Simulation summary

monoclinic Sn2Ba3S7 (space group P2_1/c) by an estimate of the branch point (r²SCAN+rVV10) => branch-point energy E_BP above the valence-band edge 1.51 eV